Task: estimate the r2SCAN+rVV10 result for tetragonal BiOCl in P4/nmm.
Answer: net moment per formula unit 0.00 μB

Task: estimate the r²SCAN result for DyMn2Si2 in I4/mmm (remark: 4f moments left out).
Answer: net moment per formula unit 0.00 μB

Task: estimate the r²SCAN result for Ca6Zn2N in Fm-3m (remark: the magnetic order is undecided).
Answer: total magnetic moment 0.84 μB per formula unit

Task: estimate the r²SCAN result for ZrTaAlB6 in P-6m2.
Answer: magnetic moment per formula unit 0.00 μB

Q: What does PBE+U give for Gd2Si3N4O3 in P-421m (remark: another spin order may be lower)?
A: The magnetic moment is 14.00 μB/formula unit.

Task: estimate the r2SCAN+rVV10 result for Tl2GeTe5 in I4/mcm.
Answer: total spin moment 0.00 μB per formula unit

Task: estimate the r²SCAN result for BaCaPd2O5 in P21.
Answer: net magnetic moment 0.00 μB per formula unit

Task: estimate the HSE12s result for CsCo2S2 in I4/mmm (remark: other calculations of this phase find no net moment).
Answer: magnetic moment 5.0 μB/formula unit

Q: What does GGA-PBEsol give for Mn4NbPtC2 in Immm (remark: another spin order may be lower)?
A: The total magnetic moment is 1.34 μB/formula unit.

Task: estimate the GGA-PBEsol result for cubic CaFeO3 (remark: doubtful: the k-mesh, or the interpolation on it, may be too coarse).
Answer: total magnetic moment per formula unit 3.42 μB

Task: estimate the r²SCAN result for Sr3Mn2Sb2Te2 in R-3m.
Answer: total magnetic moment per formula unit 0.00 μB

Task: estimate the r²SCAN result for Hf2MnB2 in P4/mbm.
Answer: magnetic moment 0.00 μB per formula unit